Computed values

TiSn3S7Se (R3m), -2% uniaxial strain along [0001]
functional: DFT-HSE06
remark: doubtful
harmonic mean of the directional hole effective masses: 0.886 m₀

BaPdCuGe2 (I-4m2)
functional: DFT-r2SCAN
L* (CIELAB colour): 78
CIELAB a* (+ red, − green): 0.00
CIE 1976 b* coordinate: 5
C*_ab: 5

Bi2MgTe4 (R-3m)
functional: r2SCAN+rVV10 shifted to the HSE06 gap
calculated onset energy in excess of the band gap E_g: 0.42 eV
direct absorption edge (α = 10 μm⁻¹): 1.90 eV
α at 589 nm (direct transitions only): 23 per μm
ideal PCE at 0.5 μm absorber thickness (direct transitions only): 23.0 %

CuSiO3·H2O (R-3)
functional: RPBE
spin magnetic moment μ_S on the copper atom: 0.60 μB

Ba2Pd6CuSi (C2/m)
functional: DFT-r2SCAN
minimum palladium–silicon bond distance d_min: 2.37 Å
minimum palladium–copper bond distance d_min: 2.57 Å
minimum barium–palladium bond distance d_min: 3.17 Å

Sr2NiO3F (P4/nmm)
functional: DFT-r2SCAN
unit-cell edge length a: 3.737 Å
cell length c: 13.31 Å
mass density: 5.375 g/cm³
average nearest-neighbor distance: 2.161 Å

GeSi2O2 (P2)
functional: DFT-r2SCAN
net spin moment: 0.00 Bohr magnetons per atom

Sb2(SeO3)3 (P21/c)
functional: DFT-HSE06
heat of formation: -0.89 eV per atom

BaSbO2Cl (Cmcm)
functional: DFT-HSE06
electronic dielectric constant: 3.66
refraction index: 1.91
optical birefringence: 0.137
R (below E_g): 0.098
α_e: 11.8 Å³ per formula unit

NbW3Co3NiGe4 (Pm)
functional: r2SCAN+rVV10
volume: 13.3 Å3/atom

MnCrF5 (C2/c)
functional: r2SCAN+U
number of electrons in occupied 3d states per Mn atom: 5.1
band center ε_3d − E_VBM of occupied Mn states: -1.95 eV
number of electrons in occupied 3d states per Cr atom: 3.8
band center ε_3d − E_VBM of occupied Cr states: -2.86 eV
number of electrons in occupied 2p states per F atom: 5.7
band center ε_2p − E_VBM of occupied F states: -4.55 eV

RbSnGe2As3 (Pnma), temperature: 300
functional: derived from AMSET without the carriers' screening of phonons (r2SCAN's bands fitted to HSE06's, with spin-orbit coupling), and from the phonons' Boltzmann equation (r2SCAN)
peak p-type ZT at room temperature with the calculated lattice thermal conductivity: 0.09

CsBiSeS (R3m)
functional: r2SCAN+rVV10
m_h (∥ ab): 1.3 m₀
hole effective mass along [001]: 4.9 m₀

BaCoIrO6 (P312)
functional: r2SCAN+U
mass density: 6.36 g/cm³

La6Rh3Sn (P21/m)
functional: DFT-r2SCAN
Fermi-level density of states: 0.74 per eV per atom

B1 LaSe
functional: revPBE
heat of formation: -1.93 eV per atom
experiment: formation enthalpy -398.5 kJ/mol (298 K)

BaCu6Ge2S8 (Pbcm), Ge vacancy, site 4c at 0.01 0.25 0, in the growth that favours it most
functional: r2SCAN with HSE06 band edges
formation energy (charge -3, Fermi level at VBM): 5.90 eV
formation energy (charge -4, Fermi level at VBM): 7.93 eV

MnPd7 (Fm-3m), on the lattice of MnFe7
functional: DFT-PBEsol
softest optical mode frequency at q = 0 (negative if unstable): 146.6 cm-1

V3Rh (Pm-3n)
functional: DFT-r2SCAN
dω_max/dP: 2.5 cm-1/GPa
mode Grüneisen parameter γ(ω_max): 1.70
minimum mode Grüneisen parameter for frequencies at or above 50 cm-1: 0.9
bulk modulus of elasticity: 233 GPa

Ca4LaSe5 (I4/mmm)
functional: r2SCAN+rVV10
principal EFG component V_zz at the La site: 3.10 ×10²¹ V/m²
η of the EFG at La: 0.00
modulus of the lanthanum nuclear quadrupole coupling e²Qq/h: 15.4 MHz
highest pure quadrupole resonance frequency of lanthanum: 3.31 MHz

Ta2O5 (100) (C2/c) grown on BaZnF4 (110) (Cmc21)
functional: r2SCAN+rVV10 with HSE06 band edges
valence band offset E_v(Ta2O5) − E_v(BaZnF4): 0.69 eV
conduction band offset E_c(Ta2O5) − E_c(BaZnF4): -1.79 eV

Be2Ge2AsP3 (C2), (1 0 0) surface, terminated by a half layer of AsP over BeGe, from the bulk band edges
functional: DFT-r2SCAN
CBM depth below vacuum: 4.50 eV

Ba6Cu3N5 (P42mc)
functional: DFT-r2SCAN
m_e* in the ab plane: 0.87 m₀
electron m* (∥ c): 0.69 m₀

Ga4AlBN6 (R3)
functional: DFT-r2SCAN
heat of formation: -0.78 eV per atom

CsH2PO4 (P21)
functional: DFT-r2SCAN
electronic dielectric constant: 2.31
ionic dielectric constant ε_ion: 3.46
refraction index: 1.52
optical birefringence: 0.025
R (below E_g): 0.043
α_e: 8.53 Å³ per formula unit
experiment: CsH2PO4 (P21/m): refractive index 1.508 (at 589 nm, least principal value, optical microscopy)

Mg2MnHfO6 (R3), at 600 K
functional: r2SCAN+U
lattice thermal conductivity: 4.4 W m⁻¹ K⁻¹
lattice thermal conductivity κ_l in the absence of isotopic disorder: 4.5 W m⁻¹ K⁻¹
lattice thermal conductivity including grain-boundary scattering (100 nm grains): 3.2 W m⁻¹ K⁻¹
lattice heat diffusivity: 1.2 mm²/s
C_V/V: 3.66 MJ/(m³ K)
heat-capacity-weighted anharmonic phonon linewidth as a percentage of frequency: 3.0

β-Sr2SiO4 (P21/c), C on O's site, site 4e at 0.35 0.23 0.82, in the growth that favours it most
functional: r2SCAN with HSE06 band edges
remark: further charges may be stable
formation energy (charge -2, Fermi level at VBM): 11.71 eV

Pb3Sn2S3Te2 (Cm)
functional: DFT-PBEsol
unit-cell edge length a: 7.420 Å
length of lattice vector b: 4.283 Å
cell length c: 17.61 Å
mass density: 7.256 g/cm³
average nearest-neighbor distance: 2.951 Å
average distance d_avg from Te to the 6 nearest atoms: 3.154 Å

Y4PdTe2Se (P2/m)
functional: r2SCAN+rVV10
interband ε_2 at 3 eV: 6.4
interband ε_2 at 5 eV: 9.4

AuAlTe2 (I-42d)
functional: optB88-vdW
volume: 31.2 Å3/atom

Cs (111) (Im-3m) on a MoS2 (0001) (P63/mmc) substrate
functional: r2SCAN+rVV10
remark: this method failed a lab check: work of separation
ideal work of separation: 0.56 J m⁻²

Sc2C (01-11) (P-3m1)/Y2SiO5 (10-1) (C2/c) contact
functional: r2SCAN+rVV10 with HSE06 band edges
remark: this method failed a lab check: a barrier's change between two metals on one substrate
n-SBH: 1.32 eV
p-SBH: 5.24 eV